Q: What does PBEsol give for Ge5SSeTe3 [Cm] (+1% biaxial strain in the (001) plane)?
A: The lowest ω_opt(Γ) (< 0 if imaginary) is 40.67 cm^-1.

Task: estimate the r2SCAN+rVV10 result for C8H8BrN3O2S [P-1].
Answer: a-axis hole effective mass 1.9 mₑ

Q: What does r2SCAN+rVV10 with HSE06 band edges give for F replacing S in anorpiment (arsenic(III) sulfide) [P-1] (site 2i at 0.31 0.78 0.62, in the growth that favours it most)?
A: The defect formation energy with E_F halfway between the VBM and CBM is 1.12 eV.

Task: estimate the r2SCAN result for SrTiO3 [P4mm].
Answer: valence-band separation E_v1 − E_v2 0.01 eV

Task: estimate the r2SCAN+U result for CaAg2PuCl8 [P2/m].
Answer: E_above_hull 25 meV per atom and crystallographic density D_x 3.97 g/cm^3

Q: What does HSE06 give for Ni on As's site in Ag3AsS4 [Pmn21]?
A: The trap level E_t − E_v (0/-1) is 0.52 eV, the trap depth E_c − E_t (0/-1) is 1.04 eV, the trap level E_t − E_v (-1/-2) is 1.02 eV and the trap depth E_c − E_t (-1/-2) is 0.54 eV.

Task: estimate the WC result for CoNi5Ir [I4mm].
Answer: calculated band gap E_g 0.00 eV

Task: estimate the r2SCAN result for Na3Sr2TcO6 [C2/m].
Answer: strontium electric field gradient (V_zz) 7.70 ×10²¹ V/m², electric field gradient asymmetry η at the strontium nucleus 0.32, Sr NQCC (absolute value) 56.8 MHz, highest zero-field quadrupole resonance frequency of the Sr nuclei 9.38 MHz, technetium electric field gradient (V_zz) -9.28 ×10²¹ V/m² and electric field gradient asymmetry η at the technetium nucleus 0.19

Task: estimate the r2SCAN+rVV10 result for CaTi3N4 [Pm-3m].
Answer: magnetic moment 0.00 μB per atom

Task: estimate the r2SCAN with HSE06 band edges result for Co on Ga's site in Ba2InGaO5 [Imma].
Answer: zero-phonon line (ZPL) for electron capture at q = +1 2.17 eV, d_FC (electron capture, initial charge state +1) 0.86 eV, avg. phonon energy (e⁻ capture at q = +1) 65 meV, lower bound on the HR factor for electron capture at charge +1 13.1 and peak photon energy emitted if electron capture by the +1 charge state is radiative 1.31 eV

Task: estimate the r2SCAN result for CaPtIn6 [P4/mmm].
Answer: CIELAB lightness L* 84, CIE a* 0.00, CIELAB b* -2 and chroma (C*_ab) 2

Task: estimate the r2SCAN result for Mg3PdPt2 [Cmmm].
Answer: reflectivity (450 nm) 60 %, reflectivity (550 nm) 61 %, reflectivity (633 nm) 67 % and reflectivity (650 nm) 68 %

Q: What does r2SCAN give for ZrTiTa2N4 [Pmm2] (-2% biaxial strain in the (001) plane)?
A: The calculated band gap E_g is 0.00 eV.

Task: estimate the HSE06+D3(BJ) result for NbPt3Se6Te2 [P3m1].
Answer: calculated band gap E_g 0.00 eV

Q: What does r2SCAN give for LiHgPb2 [P4mm]?
A: The mean atomic volume is 24.8 A^3/atom.

Task: estimate the r2SCAN+rVV10 result for Ba(SCN)Cl·H2O [Pnma].
Answer: electron mass parallel to the a-axis 1.6 mₑ, electron effective mass along b 2.0 mₑ and electron effective mass along [001] 5.1 mₑ